First-principles data

In4SiO8 [C2/m, no. 12], under 16 GPa by PBEsol => mean electron effective mass 0.21 electron masses
SrLaNO [R3m] by PBEsol => mean electron effective mass 0.61 electron masses
BaAg2GeS4 [I-42m, no. 121] by r2SCAN => mean electron effective mass 0.24 electron masses
C14H14N4O3 [P-1] by r²SCAN+rVV10 => mean electron effective mass 16.00 electron masses
K3NaTe4 [Immm] by r²SCAN+rVV10 => mean electron effective mass 0.26 electron masses
SrBi2Te4 [Cmcm, no. 63] by r²SCAN+rVV10 => mean electron effective mass 0.20 electron masses
Li2TlAlSe2S2 [C2, no. 5] by r²SCAN+rVV10 => mean electron effective mass 0.24 electron masses
Sr2PdPtO6 [P312] by PBEsol (remark: doubtful) => mean electron effective mass 1.65 electron masses
Al2SiSe [I-42d, no. 122] by r2SCAN => mean electron effective mass 0.43 electron masses
TiSiO4 [P63mc] by PBEsol => mean electron effective mass 2.76 electron masses
La2CoMnO6 [P21/c] by r²SCAN+U => mean electron effective mass 1.40 electron masses
NH4La(C2O4)2 [P21/c] by r²SCAN+rVV10 => mean electron effective mass 3.80 electron masses
Li2ZnW2O8 [P-1, no. 2] by r2SCAN => mean electron effective mass 2.40 electron masses
TiP2O7 (titanium diphosphate) [P21, no. 4] by r2SCAN => mean electron effective mass 5.30 electron masses
In2Ga3BN6 [Pmm2, no. 25] by optB88-vdW => mean electron effective mass 0.10 electron masses
HgV2O6 (mercury(II) metavanadate) [Amm2, no. 38] by r2SCAN => mean electron effective mass 1.13 electron masses